Task: estimate the r²SCAN+SOC result for tetragonal AgAuCu2 in I-4m2, tetragonal.
Answer: volume of the conventional unit cell (8 atoms) 115.8 Å³

Q: What does MACE-MPA-0+D3(BJ) (machine-learned potential) give for alpha-cristobalite O2Si in P4_12_12, tetragonal?
A: The conventional cell volume is 168.1 Å³ and the number of atoms in the cell is 12.

Task: estimate the DFT (r2SCAN) result for monoclinic Au2LaSn2 in P2_1/m, monoclinic.
Answer: unit cell volume 245.1 Å³ and number of atoms in the cell 10

Task: estimate the DFT (PBEsol) result for TiO2 in I41/amd.
Answer: conventional cell volume 290.4 Å³, number of formula units Z 4 and volume per atom 24.20 Å³

Task: estimate the DFT (PBEsol) result for zincblende BeO.
Answer: unit cell volume (8 atoms) 54.83 Å³

Q: What does DFT (PBEsol) give for cubic F12K4Mg3Ni in Im-3m, cubic?
A: The cell volume (40 atoms) is 509.2 Å³.

Task: estimate the HSE06+D3 result for orthorhombic S2Sn in Ibam, orthorhombic.
Answer: conventional cell volume 328.3 Å³, number of atoms in the cell 12 and volume per atom 27.36 Å³

Task: estimate the PET-OMat-S (machine-learned potential) result for orthorhombic Ag3Ni5 in Cmmm, orthorhombic.
Answer: volume of the conventional unit cell 212.5 Å³, number of formula units Z 2 and volume per atom 13.28 Å³